BaSe4SnSr2 (space group R-3m, no. 166) by r2SCAN+rVV10 → unit cell volume (hexagonal axes, Z = 3) 745.7 Å³, volume per atom 31.07 Å³
Hg4SeTe3 (space group R3m, no. 160) by Stillinger-Weber (force field) → cell volume V (hexagonal axes) 773.9 Å³, number of atoms in the cell 24
O4SiSn (space group C222_1, no. 20) by DFT (PBEsol) → unit cell volume 389.9 Å³, number of formula units Z 4
PbCdSn2Te4 (space group P2/m) by DFT (r2SCAN) → unit cell volume (Z = 1) 255.1 Å³, volume per atom 31.89 Å³